Simulation summary

Within HSE06+D3(BJ), carbon dioxide (CO<sub>2</sub>) (No. 167) (2 GPa) is found to have a lowest optical phonon at the zone centre (negative if imaginary) of 36.67 cm⁻¹.
Zn<sub>4</sub>S<sub>2</sub>SeTe (No. 121) was studied in vdW-DF-C09, where its volume equals 22.7 Å³ per atom.
Within r2SCAN+U and HSE06, Cs<sub>2</sub>MnV<sub>2</sub>O<sub>6</sub>Br<sub>2</sub> (No. 35) is found to have a highest polar longitudinal frequency of 1020 cm-1.
L10 TiIr was studied in r²SCAN, where its lowest optical phonon at the zone centre (negative if imaginary) equals 188.4 cm⁻¹.
Within r²SCAN, RhPtCuSn (No. 216) is found to have a nearest neighbours (Pt–Cu) of 2.70 Å, a nearest neighbours (Rh–Cu) of 2.70 Å and a nearest neighbours (Rh–Sn) of 2.70 Å.
Within PET-OMat-S (machine-learned potential), CuNiO<sub>2</sub> (No. 12) is found to have a volume of 11.0 Å³ per atom.
Within PET-OMat-S (machine-learned potential), InGaS<sub>3</sub> (No. 169) (uniaxially strained by -4.5% along [0001]) is found to have an energy relative to the unstrained cell of 7.065 meV/atom and a uniaxial stress, positive in tension of -2.057 GPa.
Within r²SCAN, Au2 Mo1 O6 Ru1 (P21/m, monoclinic) is found to have a theoretical least direct gap of 0.53 eV.
C<sub>12</sub>H<sub>28</sub>O<sub>4</sub>P<sub>2</sub>Se<sub>4</sub> (No. 2) was studied in r2SCAN+rVV10, where its energy above hull equals 81 meV/atom, its cohesive energy equals 4.09 eV/atom and its density equals 1.92 g/cm³.
Within HSE06 with spin–orbit coupling, mobile holes (h⁺) in iridium tribromide (IrBr<sub>3</sub>) (No. 12) is found to have a highest power factor over relaxation time (300 K) of 20 ×10¹⁰ W/(m K² s), a highest power factor over relaxation time (600 K) of 26 ×10¹⁰ W/(m K² s) and a highest power factor over relaxation time (900 K) of 26 ×10¹⁰ W/(m K² s).
Ruddlesden–Popper Ba<sub>3</sub>Zr<sub>2</sub>O<sub>7</sub> (temperature: 300, mass of: Zr, mass: 178.5) was studied in Boltzmann equation in r2SCAN, with Zr's mass set to 178.5, where its mean lattice thermal conductivity at 300 K by the Boltzmann equation in r2SCAN, with one element's mass changed equals 3.12 W/(m K), its lattice thermal conductivity in its best direction at 300 K by the Boltzmann equation in r2SCAN, with one element's mass changed equals 3.67 W/(m K), its lattice thermal conductivity in its worst direction at 300 K by the Boltzmann equation in r2SCAN, with one element's mass changed equals 2.01 W/(m K), its ratio of the best direction's lattice thermal conductivity to the worst's at 300 K by the Boltzmann equation in r2SCAN, with one element's mass changed equals 1.83, its mean lattice thermal conductivity with one isotope of each element at 300 K by the Boltzmann equation in r2SCAN, with one element's mass changed equals 3.13 W/(m K) and its mean width of the phonons, as a share of their frequency, at 300 K by the Boltzmann equation in r2SCAN, with one element's mass changed equals 4.05 %.
Within r²SCAN, recoil-free γ-ray resonance absorption by iridium-193 in MnRuIr<sub>4</sub> (No. 47) is found to have a mean isomer shift against Ir metal of 0.49 mm/s.
Within r²SCAN, CaMnRuAs<sub>2</sub> (No. 119) is found to have a mean Bader basin volume (Ca) of 14.1 Å³, a mean Bader basin volume (Mn) of 12.0 Å³, a mean Bader basin volume (Ru) of 19.4 Å³ and a mean Bader basin volume (As) of 23.7 Å³.
The (001) surface plane of HfVGe (No. 139) (Hf termination above Ge) was studied in r²SCAN, where its tensile surface stress averaged over directions equals -1.9 N/m.
Within HISS, the (110) surface plane of Ti<sub>5</sub>Ru<sub>3</sub> (No. 123) (thickness t = 4.3 Å) is found to have a density of states within about 0.2 eV of the Fermi level of 0.735 states/eV per atom.
scandium sesquitelluride (Sc<sub>2</sub>Te<sub>3</sub>) (No. 43) was studied in r2SCAN+rVV10, where its bulk over shear modulus equals 1.63, its longitudinal sound speed equals 3.57 km/s, its transverse sound speed equals 2.07 km/s, its mean sound speed equals 2.30 km/s, its Debye temperature equals 219 K and its minimum lattice thermal conductivity equals 0.44 W/(m K).
The (1-10) surface of Nb2S9 (P-1) (ending in S over S and 2 S, from the bulk band edges) was studied in r2SCAN+rVV10, where its surface ionization energy equals 5.14 eV.
Within r²SCAN, Y<sub>4</sub>Ru<sub>2</sub>CuZn (No. 166) is found to have a states at the Fermi level per eV per atom of its element (Y 4d) of 0.64, a states at the Fermi level per eV per atom of its element (Ru 4d) of 0.51, a states at the Fermi level per eV per atom of its element (Cu 3d) of 0.14 and a states at the Fermi level per eV per atom of its element (Zn 3d) of 0.012.
Within r²SCAN, AuIn<sub>2</sub>Ga<sub>2</sub> (No. 127) is found to have a plasma frequency of 7.23 eV, a rms Fermi velocity of 10.8 ×10⁵ m/s, a resistivity times mean free path of 10.9 ×10⁻¹⁶ Ω m², a lowest plasma frequency of 6.83 eV, a highest plasma frequency of 7.97 eV and a resistivity times mean free path along best axis of 9.18 ×10⁻¹⁶ Ω m².
Within r²SCAN, Ba2TaOS3 (Immm) is found to have an interband ε2 (3 eV) of 2.9 and an interband ε2 (5 eV) of 4.7.
Cs<sub>2</sub>Po<sub>5</sub> (No. 12) was studied in r²SCAN, where its density of states within about 0.2 eV of the Fermi level equals 0.074 states/eV per atom.
Within r²SCAN, Co<sub>6</sub>Ge<sub>2</sub>P (No. 189) is found to have an interband ε2 (3 eV) of 15 and an interband ε2 (5 eV) of 9.0.
Ag2Zn (I4/mmm) was studied in r²SCAN, where its permittivity at 633 nm (ε1) equals -18 and its permittivity at 633 nm (ε2) equals 2.7.
Within r²SCAN, PrMgSi<sub>2</sub> (No. 141) is found to have a field gradient Vzz (Mg) of 0.38 ×10²¹ V/m², a field gradient's asymmetry (Mg) of 0.40, a quadrupole coupling size (Mg) of 1.85 MHz and a highest NQR line (Mg) of 0.539 MHz.
Within r²SCAN, Bi4O5Br2 (P21) is found to have an energy above hull of 0.0 meV/atom, a cohesive energy of 3.66 eV/atom, a density of 7.93 g/cm³ and a formation energy with spin-orbit coupling of -1.134 eV/atom.
A vacancy on the Cd sublattice in HgCd<sub>7</sub>Te<sub>8</sub> (No. 216) (at (0.0, 0.25, 0.25), Wyckoff 24g, synthesis conditions most conducive to this defect) was studied in r2SCAN+rVV10 with HSE06 band edges, where its formation energy with Fermi level in mid gap equals 1.13 eV.
Within r²SCAN, a WGe<sub>2</sub> contact on GaP (001) is found to have an interface energy of 1.39 J/m².
Hf2NiRh5 (Pbam) was studied in r²SCAN, where its reflectance (450 nm) equals 57 %, its reflectance (550 nm) equals 41 %, its reflectance (633 nm) equals 51 % and its reflectance (650 nm) equals 55 %.
full-Heusler Fe<sub>2</sub>TaAl (No. 225) was studied in r²SCAN, where its strongest infrared line equals 223 cm-1, its strongest infrared line's intensity equals 2442 km/mol, its total infrared intensity equals 4275 km/mol and its highest polar longitudinal frequency equals 392 cm-1.
Within HSE06, Sr<sub>6</sub>Ca<sub>6</sub>SnSi<sub>5</sub> (No. 174) (-0.75% (0001) biaxial strain) is found to have a theoretical band gap of 0.40 eV.
Within HSE06 with spin–orbit coupling, a GaAs/In<sub>0.3125</sub>Ga<sub>0.6875</sub>As<sub>0.8125</sub>P<sub>0.1875</sub> heterostructure (substrate: GaAs(001)) is found to have an electron barrier from the first layer into the second of -0.175 eV, a hole barrier from the first layer into the second of -0.038 eV, a theoretical first layer's gap of 1.304 eV and a theoretical second layer's gap of 1.092 eV.
Within PBEsol, V<sub>4</sub>PdSi<sub>5</sub> (No. 123) is found to have a density of states within about 0.2 eV of the Fermi level of 0.907 states/eV per atom.